Calculated properties

Dy2NiMnO6 (P21/c) was studied in r2SCAN+U, where its VB effective density of states at room temperature equals 6.7e+19 cm^-3, its valence-band separation Ev1 − Ev2 within the VBM spin channel equals 0.00 eV and its ΔE to VB top of opposite spin equals 0.41 eV.